[r2SCAN with HSE06 band edges] InGaN2 (space group #122), nitrogen self-interstitial (remark: further charges may be stable): E_CBM - E(3+/2+) = 1.45 eV, E(2+/1+) - E_VBM = 0.57 eV, E_CBM - E(2+/1+) = 0.93 eV
[r2SCAN+rVV10 with HSE06 band edges] β-SnS, hydrogen at an interstitial site (remark: further charges may be stable; By its imaginary polar vibration the perfect crystal would distort at 0 K, and these numbers are for the undistorted form): E_CBM - E(1+/1-) = 0.00 eV
[r2SCAN with HSE06 band edges] Sr2BN2F (space group #62), nitrogen antisite on the fluorine site (remark: further charges may be stable): E_CBM - E(3+/1+) = 3.69 eV, E(1+/0) - E_VBM = 1.29 eV, E_CBM - E(1+/0) = 2.45 eV, E(1-/2-) - E_VBM = 2.56 eV, E_CBM - E(1-/2-) = 1.18 eV
[r2SCAN with HSE06 band edges] IrV3O9 (space group C2/c), Co on Ir's site: E_CBM - E(0/1-) = 1.20 eV
[r2SCAN with HSE06 band edges] Ba2Hf3O8 (space group C2/m), N on O's site, site 4i at 0.09 0 0.4: E_CBM - E(3+/2+) = 5.43 eV, E(2+/0) - E_VBM = 1.42 eV, E_CBM - E(2+/0) = 4.29 eV, E(0/1-) - E_VBM = 2.04 eV, E_CBM - E(0/1-) = 3.66 eV
[r2SCAN+rVV10 with HSE06 band edges] LaInGeS4 (space group #4), sulfur vacancy, position 2a, x/a = 0.41, y/b = 0.52, z/c = 0.64 (remark: further charges may be stable): E_CBM - E(2+/0) = 1.78 eV
[r2SCAN with HSE06 band edges] KSc2F7 (space group Cmmm), interstitial F: E_CBM - E(1+/0) = 7.68 eV, E(0/1-) - E_VBM = 2.14 eV, E_CBM - E(0/1-) = 6.20 eV
[r2SCAN with HSE06 band edges] chalcopyrite ZnSnN2, hydrogen at an interstitial site: E_CBM - E(1+/0) = 0.01 eV